Calculated properties

Task: estimate the r2SCAN+D4 result for BI3 (P63/m).
Answer: conventional cell volume (8 atoms) 317.6 Å³

Q: What does r²SCAN give for tantalum carbide (P63/mmc, #194)?
A: The conventional cell volume (Z = 2) is 52.15 Å³.

Task: estimate the GGA-PBEsol result for Ta (P63/mmc).
Answer: cell volume (12 atoms) 218.9 Å³

Q: What does r²SCAN give for Fr2NaScF6 (Fm-3m, #225)?
A: The unit cell volume is 719.6 Å³ and the number of atoms in the cell is 40.